Simulation summary

According to r2SCAN+rVV10, BaCaZn [P4/nmm] has an ε_2^inter(3 eV) of 4.7 and an ε_2^inter(5 eV) of 3.0.

According to r2SCAN meta-GGA, Ba2Ga3InPt4 [P-4m2] has an ε_2^inter(3 eV) of 8.7 and an ε_2^inter(5 eV) of 5.7.

According to r2SCAN meta-GGA, La8AuAl2 [C2/m] has an ε_2^inter(3 eV) of 9.6 and an ε_2^inter(5 eV) of 5.1.

At the r2SCAN meta-GGA level, BaCaPdSi3 [Fmmm] shows an ε_2^inter(0.5 eV) of 32, an ε_2^inter(0.75 eV) of 16, an ε_2^inter(1 eV) of 15, an ε_2^inter(1.25 eV) of 15, an ε_2^inter(1.5 eV) of 17 and an ε_2^inter(2 eV) of 10.

At the r2SCAN meta-GGA level, Ga5Ir6Mg [Cmmm] shows an ε_2^inter(3 eV) of 14 and an ε_2^inter(5 eV) of 7.0.

At the r2SCAN meta-GGA level, Ni8P [I4/mmm] shows an ε_2^inter(0.5 eV) of 98, an ε_2^inter(0.75 eV) of 64, an ε_2^inter(1 eV) of 47, an ε_2^inter(1.25 eV) of 40, an ε_2^inter(1.5 eV) of 35 and an ε_2^inter(2 eV) of 21.

According to r2SCAN meta-GGA, N4PdZr6 [Cmcm] has an ε_2^inter(3 eV) of 8.2 and an ε_2^inter(5 eV) of 7.6.

According to r2SCAN meta-GGA, CuSnY [P6_3mc] has an ε_2^inter(3 eV) of 11 and an ε_2^inter(5 eV) of 9.7.

At the r2SCAN meta-GGA level, BaAuAl2 [R3m] shows an ε_2^inter(0.5 eV) of 28, an ε_2^inter(0.75 eV) of 29, an ε_2^inter(1 eV) of 32, an ε_2^inter(1.25 eV) of 30, an ε_2^inter(1.5 eV) of 12 and an ε_2^inter(2 eV) of 8.7.

At the r2SCAN meta-GGA level, RhRu3 [Pmmn] shows an ε_2^inter(0.5 eV) of 105, an ε_2^inter(0.75 eV) of 72, an ε_2^inter(1 eV) of 48, an ε_2^inter(1.25 eV) of 49, an ε_2^inter(1.5 eV) of 51 and an ε_2^inter(2 eV) of 56.

At the r2SCAN meta-GGA level, Au5Cu2Pd5 [C2/m] shows an ε_2^inter(0.5 eV) of 57, an ε_2^inter(0.75 eV) of 34, an ε_2^inter(1 eV) of 31, an ε_2^inter(1.25 eV) of 27, an ε_2^inter(1.5 eV) of 22 and an ε_2^inter(2 eV) of 16.

According to r2SCAN meta-GGA, Ir3RhY2 [R-3m] has an ε_2^inter(0.5 eV) of 82, an ε_2^inter(0.75 eV) of 73, an ε_2^inter(1 eV) of 62, an ε_2^inter(1.25 eV) of 50, an ε_2^inter(1.5 eV) of 43 and an ε_2^inter(2 eV) of 36.

At the r2SCAN+rVV10 level, Rh2Sb3Sr3 [Cmcm] shows an ε_2^inter(3 eV) of 7.4 and an ε_2^inter(5 eV) of 6.4.

According to r2SCAN meta-GGA, ErGePd2 [Pnma] has an ε_2^inter(3 eV) of 12 and an ε_2^inter(5 eV) of 7.3.

According to r2SCAN meta-GGA, Ga2Pt8Sn [C2/m] has an ε_2^inter(0.5 eV) of 80, an ε_2^inter(0.75 eV) of 51, an ε_2^inter(1 eV) of 38, an ε_2^inter(1.25 eV) of 32, an ε_2^inter(1.5 eV) of 29 and an ε_2^inter(2 eV) of 20.

According to r2SCAN meta-GGA, InMnSc2 [P4/mmm] has an ε_2^inter(3 eV) of 13 and an ε_2^inter(5 eV) of 7.8.